a (011)-oriented orthorhombic Ag3SeF2 surface (space group Immm, No. 71) (Ag-terminated, with F beneath) was studied in r2SCAN, where its E_vac − EF equals 4.96 eV.

rhombohedral Zn3GaAl4 (space group R-3m, No. 166) was studied in r2SCAN, where its rms Fermi velocity equals 13.26 10⁵ m/s, its a-axis plasma frequency equals 9.97 eV, its plasma frequency for light polarized along b equals 9.97 eV and its ωp (E ∥ c) equals 10.50 eV.

Within r2SCAN, rhombohedral Hf2V3Ni (space group R-3m, No. 166) is found to have a Hf 5d orbital occupancy per atom of 3.1, a centre of gravity of the occupied Hf 5d states with respect to the Fermi energy of -1.75 eV, a V 3d orbital occupancy per atom of 4.0, a centre of gravity of the occupied V 3d states with respect to the Fermi energy of -1.39 eV, a Ni 3d orbital occupancy per atom of 8.7 and a centre of gravity of the occupied Ni 3d states with respect to the Fermi energy of -2.56 eV.

Within r2SCAN, monoclinic Li2CeBiS4 (space group P2/m, No. 10) is found to have a Bader partial charge averaged over Li sites of 0.91 e, a Bader partial charge averaged over Ce sites of 1.86 e, a Bader partial charge averaged over Bi sites of 1.37 e and a Bader partial charge averaged over S sites of -1.26 e.

Ir2ZrAl (space group I4/mmm) was studied in r2SCAN, where its Bader partial charge averaged over Ir sites equals -1.84 e, its Bader partial charge averaged over Zr sites equals 1.80 e and its Bader partial charge averaged over Al sites equals 1.89 e.

Within r2SCAN + SOC, free holes in tetragonal BaScSe2F (space group P4/mmm, No. 123) is found to have a Seebeck coefficient S at T = 600 K and doping concentration 1e+18 cm⁻³ of 527 uV/K, a Seebeck coefficient S at T = 600 K and doping concentration 1e+19 cm⁻³ of 332 uV/K, a Seebeck coefficient S at T = 600 K and doping concentration 1e+20 cm⁻³ of 164 uV/K and a Seebeck coefficient S at T = 600 K and doping concentration 1e+21 cm⁻³ of 90 uV/K.

Within r2SCAN, cubic ScHfRuRh (space group F-43m, No. 216) is found to have a plasma frequency of 3.61 eV, a root mean square (RMS) electron velocity on the Fermi surface of 5.60 ×10⁵ m/s and an electrical resistivity times electron MFP of 22.8 ×10⁻¹⁶ Ω m².

ZrNbWPd (space group Immm) (-2% uniaxial strain along [010]) was studied in r2SCAN+D3(BJ)-ATM, where its average volume per atom equals 17.1 A^3/atom.

cubic GdPd3 (space group Pm-3m, No. 221) was studied in r2SCAN, where its shear modulus equals 57 GPa and its Young's modulus of elasticity equals 150 GPa.

A manganese-for-silicon substitution (Mn(Si)) in Hf2Si2N2O5 glass (site-averaged) was studied in HSE06 (remark: this method missed its lab check in oxides; a learned potential made the glass; only 3 of 6 sites gave a value), where its vertical charge transition level above the VBM, charge -1 to 0 equals 0.17 eV and its vertical defect level below Ec, charge state -1 to 0 equals 4.23 eV.

tetragonal ordered Ba0.5Ca0.5Ag (space group P4/mmm, No. 123) was studied in r2SCAN, where its average volume per atom equals 29.3 A^3/atom.

Within r2SCAN+rVV10, Hf18.2Lu18.2O63.6 glass (remark: a learned potential made the glass) is found to have an ε∞ of 4.07 and a zero-frequency dielectric constant of 16.7.

monoclinic PdZrTe3 (space group P21/m, No. 11) was studied in r2SCAN+rVV10, where its 4d-projected local density of states at the Fermi level per eV per palladium atom equals 0.58, its 4d-projected local density of states at the Fermi level per eV per zirconium atom equals 0.58, its 5s-projected local density of states at the Fermi level per eV per tellurium atom equals 0.017 and its 5p-projected local density of states at the Fermi level per eV per tellurium atom equals 0.58.

Within r2SCAN, a (0001)-oriented rhombohedral TiSnS2 surface (space group R-3m, No. 166) is found to have a surface energy of 0.30 J/m².

Within LDA, tetragonal MgTaCo2 (space group P4/mmm, No. 123) (under biaxial strain of +1.6% in the (001) plane, other dimensions fixed) is found to have a near-Fermi-level density of states (DOS, window half-width ≈ 0.2 eV) of 0.927 states/eV per atom, an average band velocity magnitude at EF of 2.501 10⁵ m/s, a degree of spin polarisation around EF of 10.15 % and a largest local spin magnetic moment μ_spin of 0.204 μ_B.

Within r2SCAN, orthorhombic NdCoSi2 (space group Cmcm, No. 63) is found to have a Fermi-level density of states of 0.47 per eV per atom.

Free holes in monoclinic Sb2OSe2 (space group C2/m, No. 12) was studied in HSE06 + SOC, where its peak thermoelectric power factor per relaxation time at 300 K equals 24 ×10¹⁰ W/(m K² s), its peak thermoelectric power factor per relaxation time at 600 K equals 34 ×10¹⁰ W/(m K² s) and its peak thermoelectric power factor per relaxation time at 900 K equals 38 ×10¹⁰ W/(m K² s).

Within r2SCAN, MgSnO3 (space group Pnma) is found to have a Bader partial charge averaged over Mg sites of 1.76 e, a Bader partial charge averaged over Sn sites of 2.58 e and a Bader partial charge averaged over O sites of -1.45 e.

Within r2SCAN, Zn3MoN4 (space group Pmn21) (at 300 K) is found to have a median mean free path of heat-carrying phonons of 220 nm, a median group velocity of heat-carrying phonons of 3.0 km/s and a median lifetime of heat-carrying phonons of 55 ps.

Within HSE06, Ni substituting for Pt at the PtSi(110)/Si(111) interface (2D concentration of 1.3×10¹⁴ atoms per cm²) (remark: an idealized interface; the same calculation in r2SCAN failed its lab check) is found to have an electron barrier height of 0.57 eV and a hole Schottky barrier height of 0.58 eV.

triclinic Fe14O15 (space group P-1, No. 2) was studied in r2SCAN+U, where its MFP above which phonons contribute half of κL at 300 K from the Boltzmann transport equation with r²SCAN+U equals 41.2 nm, its four-phonon scattering fraction for heat-carrying modes at 300 K from the Boltzmann transport equation with r2SCAN+U equals 4.6 % and its fraction of bulk lattice thermal conductivity retained at a grain size of 50 nm (300 K, r2SCAN+U) equals 60.7 %.

hexagonal Zr2Mn3Si (space group P63/mmc, No. 194) was studied in r2SCAN, where its heat of formation equals -0.40 eV atom⁻¹.

Within HSE06, tetragonal MoNi3Zn2 (space group P4/mmm, No. 123) is found to have a computed energy band gap of 0.00 eV.

Within r2SCAN, ZrRhPdGa (space group F-43m) is found to have a reflectance at 450 nm of 43 %, a reflectance at 550 nm of 40 %, a reflectance at 633 nm of 38 % and a reflectance at 650 nm of 38 %.

orthorhombic GdCu6 (space group Pnma, No. 62) was studied in r2SCAN, where its average volume per atom equals 14.1 A^3/atom.

Within r2SCAN, tetragonal YMnGa6 (space group P4/mmm, No. 123) is found to have a Vzz(Y) of 5.65 ×10²¹ V/m², an Y quadrupolar asymmetry parameter ηQ of 0.00, a Vzz(Mn) of -4.35 ×10²¹ V/m², a Mn quadrupolar asymmetry parameter ηQ of 0.00, an absolute value of the nuclear quadrupole coupling constant of manganese of 34.7 MHz and a maximum manganese nuclear quadrupole resonance (NQR) frequency of 10.4 MHz.

Within r2SCAN with HSE06 band edges, a fluorine-for-oxygen substitution (F(O)) in monoclinic SrGa2O4 (strontium gallate) (space group P21/c, No. 14) (Wyckoff 4e, x = 0.23, y = 0.75, z = 0.29) is found to have a charge-state transition level (1-/1+) referenced to the VBM of 4.45 eV and a charge-state transition level (1-/1+) under the CBM of 0.48 eV.

A neutral oxygen vacancy (V(O)) in rhombohedral Sr2PtNiO6 (space group R-3, No. 148) (supercell size: 40 atoms) was studied in PBEsol, where its near-Fermi-level density of states (DOS, window half-width ≈ 0.4 eV) equals 0.638 states/eV per atom.

Within r2SCAN+rVV10, monoclinic NaOsH2Cl8 (space group C2/m, No. 12) is found to have an average Bader volume per Na atom of 9.3 Å³, an average Bader volume per Os atom of 12.9 Å³, an average Bader volume per H atom of 3.7 Å³ and an average Bader volume per Cl atom of 30.2 Å³.

tetragonal Al7PSb6 (space group I-4m2, No. 119) was studied in N12, where its computed energy band gap equals 0.87 eV.

Within r2SCAN+rVV10 with HSE06 band edges, a rhenium-for-tungsten substitution (Re(W)) in rhombohedral tungsten disulphide (at the allowed chemical potentials that minimize its formation energy) is found to have a formation energy ΔEf with the Fermi level at the center of the bandgap of 0.84 eV.

Within PBEsol, tetragonal Mg3Hg3S4Se2 (space group P4mm, No. 99) (remark: without LO-TO splitting) is found to have a highest-frequency Γ mode without LO–TO splitting of 258 1/cm.